First-principles data

ordered Sn<sub>0.1</sub>Ge<sub>0.9</sub> [P2<sub>1</sub>] was studied in r2SCAN+rVV10, where its density equals 5.43 g/cm³, its ΔE vs. competing phases equals 32 meV per atom and its cohesive energy equals 3.97 eV/atom.
HfSe<sub>2</sub>S [P2<sub>1</sub>/m] was studied in r2SCAN+rVV10, where its density equals 6.86 g/cm³, its ΔE vs. competing phases equals -6 meV per atom and its cohesive energy equals 5.06 eV/atom.
Within r2SCAN+D3(BJ), ZrW<sub>2</sub>MoSe<sub>3</sub>S<sub>5</sub> [Pm] is found to have a density of 6.614 g/cm³, a mean NN distance of 2.455 angstrom, a cell parameter a of 5.753 angstrom, a b-axis length of 3.294 angstrom, a c of 12.61 angstrom and a β (conventional cell) of 90.05 deg.
Within r2SCAN meta-GGA, Bi<sub>2</sub>MoO<sub>6</sub> [Cmce] is found to have a density of 8.41 g/cm³, a ΔE vs. competing phases of 59 meV per atom and a cohesive energy of 4.71 eV/atom. In experiments on Bi2MoO6 (koechlinite, Pca21), the density is 8.29 g/cm³ (calculated from X-ray cell).